DFT results

| Compound | Space group | System | measured | Functional | Remark | Result |
|---|---|---|---|---|---|---|
| V6WSi | Pm-3, No. 200 | - | - | PBEsol+DMFT | - | electronic heat capacity coefficient γ 13.680 mJ/(mol K²) |
| PbErCuSe3 | Pnma, No. 62 | - | - | r²SCAN | - | vibrational entropy (50 K) 51.0 J/(mol K); vibrational entropy (100 K) 118.8 J/(mol K); vibrational entropy (200 K) 210.6 J/(mol K); vibrational entropy (298 K) 267.6 J/(mol K); vibrational entropy (600 K) 370.8 J/(mol K); vibrational entropy (1000 K) 447.0 J/(mol K) |
| amorphous Zn62In38 oxide | - | - | - | r2SCAN+rVV10 | a learned potential made the glass | vibrational entropy at 300 K 2.81 k_B per atom; zero-point energy 57.9 meV/atom |
| Y2FeO5 | Pnma | - | - | r2SCAN+U | - | vibrational entropy (50 K) 7.2 J/(mol K); vibrational entropy (100 K) 34.4 J/(mol K); vibrational entropy (200 K) 99.2 J/(mol K); vibrational entropy (298 K) 156.8 J/(mol K); vibrational entropy (600 K) 279.2 J/(mol K); vibrational entropy (1000 K) 376.8 J/(mol K) |
| NiCo3O8 | R-3m, No. 166 | - | - | r2SCAN+U+rVV10 | - | isochoric heat capacity (50 K) 14 J/(mol K); isochoric heat capacity (100 K) 47 J/(mol K); isochoric heat capacity (200 K) 134 J/(mol K); isochoric heat capacity (298 K) 198 J/(mol K); isochoric heat capacity (600 K) 268 J/(mol K); isochoric heat capacity (1000 K) 287 J/(mol K) |
| PdAu4Sn | C2/m, No. 12 | +0.75% biaxial strain in the (010) plane | - | PBEsol+DMFT | - | electronic heat capacity coefficient γ 4.446 mJ/(mol K²) |
| Co6TiSi4 | P-6m2, No. 187 | at 8 GPa | - | PBEsol+DMFT | - | electronic heat capacity coefficient γ 21.92 mJ/(mol K²) |
| Ba2TaWO6 | Fm-3m | - | - | r2SCAN+U | - | isochoric heat capacity (50 K) 43 J/(mol K); isochoric heat capacity (100 K) 103 J/(mol K); isochoric heat capacity (200 K) 171 J/(mol K); isochoric heat capacity (298 K) 203 J/(mol K); isochoric heat capacity (600 K) 235 J/(mol K); isochoric heat capacity (1000 K) 244 J/(mol K) |
| Mg2AgInS4 | Cm, No. 8 | - | - | GGA-PBEsol | - | lowest optical phonon at the zone centre (negative if imaginary) 29.95 cm⁻¹; mean linear thermal expansion coefficient at 300 K 1.808 10⁻⁶/K; mean Grüneisen parameter at 300 K 0.184; heat capacity at constant pressure at 300 K 180.56 J/(mol K); entropy at 298.15 K 260.32 J/(mol K) |
| Co2PtSnGe | Amm2, No. 38 | at 6 GPa | - | PBEsol+DMFT | - | electronic heat capacity coefficient γ 48.485 mJ/(mol K²) |
| CoGa2 | P4/mmm, No. 123 | -1% biaxial strain in the (110) plane | - | PBEsol+DMFT | - | electronic heat capacity coefficient γ 4.668 mJ/(mol K²) |
| chalcopyrite copper indium telluride (CuInTe2) | - | - | standard entropy = 180.8 J/(mol K) (298 K, integrated from measured Cp, low-temperature calorimetry) | r2SCAN+rVV10 | - | vibrational entropy (50 K) 31.2 J/(mol K); vibrational entropy (100 K) 74.0 J/(mol K); vibrational entropy (200 K) 134.0 J/(mol K); vibrational entropy (298 K) 172.0 J/(mol K); vibrational entropy (600 K) 240.4 J/(mol K); vibrational entropy (1000 K) 291.2 J/(mol K) |
| B4As3P | P-43m, No. 215 | - | - | r²SCAN | - | mean linear thermal expansion coefficient at 300 K 3.782 10⁻⁶/K; mean Grüneisen parameter at 300 K 0.818; heat capacity at constant pressure at 300 K 131.68 J/(mol K); entropy at 298.15 K 110.56 J/(mol K) |
| BaSrRh2O6 | P3m1 | +2.4% biaxial strain in the (0001) plane | - | PBEsol+DMFT | - | electronic heat capacity coefficient γ 21.25 mJ/(mol K²) |
| D019 Fe3Ge | - | -1.2% uniaxial strain along [0001] | - | PBEsol+DMFT | - | electronic heat capacity coefficient γ 97.80 mJ/(mol K²) |
| MgZrPd2 | Fm-3m, No. 225 | - | - | PBEsol+DMFT | - | electronic heat capacity coefficient γ 5.540 mJ/(mol K²) |